Formula, Space group, Method, Remark, Result
Hf₂SSe₃, "Cm, No. 8", rev-vdW-DF2, -, cell volume 289.9 Å³; number of formula units Z 2
LiSbTe₂, "R3m, No. 160", PBE, -, "unit cell volume (hexagonal axes, Z = 3) 442.9 Å³"
Ba3Sc4O9, R-3m, r2SCAN, -, cell volume V (hexagonal axes) 695.6 Å³; number of atoms in the cell 48; volume per atom 14.49 Å³
GeSi₂O₂, "C2, No. 5", r2SCAN, -, unit-cell volume 2576 Å³; number of atoms in the cell 150; volume per atom 17.17 Å³
ZnNaBN₂, "I-4m2, No. 119", r2SCAN, -, conventional cell volume (10 atoms) 141.2 Å³; volume per atom 14.12 Å³
RuReTi₂, "Fm-3m, No. 225", PET-OMat-S (machine-learned potential), -, cell volume V 238.3 Å³; number of atoms in the cell 16
Al₈Co₂Fe₂Zr, "P4/nmm, No. 129", r2SCAN, -, unit-cell volume (Z = 2) 361.7 Å³
WCoO₂F₄, "Cm, No. 8", PBE, -, volume of the conventional unit cell (Z = 2) 245.3 Å³
claudetite (As₂O₃), "P2₁/c, No. 14", LAK, -, cell volume V (Z = 4) 330.2 Å³
Al₂Co₃Si, "P-3m1, No. 164", r2SCAN, -, cell volume (6 atoms) 65.82 Å³
PdKCsGe₂, "P-6m2, No. 187", PBEsol, -, unit cell volume 205.5 Å³; number of formula units Z 1
In₂PAs, "P-4m2, No. 115", PBEsol, -, unit-cell volume 107.1 Å³; number of formula units Z 1
MoTi, "Pm-3m, No. 221", r2SCAN, -, cell volume V (Z = 1) 31.44 Å³
FeCsTe₂, "I-4m2, No. 119", r2SCAN+rVV10, -, unit cell volume 280.2 Å³; number of formula units Z 2; volume per atom 35.03 Å³
CrO, "P4₂/mmc, No. 131", r2SCAN+U, -, unit cell volume 47.00 Å³; number of formula units Z 2; volume per atom 11.75 Å³
MgSO₄, "Cmcm, No. 63", PBEsol, -, volume of the conventional unit cell (24 atoms) 267.5 Å³
TiZrCSe, "P-6m2, No. 187", r2SCAN, -, unit-cell volume 119.8 Å³; number of atoms in the cell 8
Ga₂Mg₂BaN₄, "P4/m, No. 83", r2SCAN, -, cell volume 240.5 Å³; number of atoms in the cell 18
TlIn3H4S4, P1, HSE06+D3(BJ), -, volume of the conventional unit cell (Z = 1) 258.3 Å³
Ca₃Sr₅N₄Se, "Cm, No. 8", HSE06, -, unit cell volume (Z = 2) 666.3 Å³; volume per atom 25.63 Å³
AlMoV₂, "Ama2, No. 40", BEEF-vdW, -, unit cell volume 230.2 Å³; number of atoms in the cell 16
zinc-blende BiGa, -, revPBE+D3(BJ), -, unit cell volume 253.0 Å³; number of atoms in the cell 8; volume per atom 31.63 Å³
MoW₂Nb₂Ta, "Cmmm, No. 65", HSE06, -, unit-cell volume 199.1 Å³; number of atoms in the cell 12
PbCd2MnO6, P21/c, r2SCAN+U, -, unit-cell volume (20 atoms) 235.4 Å³
YC₂, "Cmmm, No. 65", BEEF-vdW, "doubtful: the cells may differ in a second way, such as a distortion that only some of them made, so their differences needn't come from the stated change", unit-cell volume 66.57 Å³; number of atoms in the cell 6
SnInZnBa, "R3m, No. 160", PET-OMat-S (machine-learned potential), -, cell volume V (hexagonal axes) 372.4 Å³; number of formula units Z 3
Cd₂PI, "R3m, No. 160", PBE+D3(BJ), -, unit cell volume (hexagonal axes) 373.5 Å³; number of atoms in the cell 12
WMoCuAl5, P4/mmm, EAM (force field), -, unit cell volume (8 atoms) 129.0 Å³; volume per atom 16.13 Å³
SnHf₃O₈, "Amm2, No. 38", PBEsol, -, unit cell volume (24 atoms) 263.8 Å³
TiNb₂HfO₈, "Pm, No. 6", r2SCAN, -, unit cell volume (12 atoms) 139.8 Å³
KRb₃Te₂, "P-4m2, No. 115", PBEsol, -, cell volume V 291.4 Å³; number of formula units Z 1
HfLuLi₂N₃, "R3m, No. 160", r2SCAN, -, cell volume (hexagonal axes) 229.9 Å³; number of atoms in the cell 21; volume per atom 10.95 Å³